First-principles data

When tetragonal Mn₂B is calculated with r2SCAN, the magnetic moment per formula unit is 0.07 μB. We ran r²SCAN+rVV10 on tetragonal SnMg₂SiN₄ [I4̄2m, No. 121] and found that its magnetic moment per formula unit is 0.00 μB.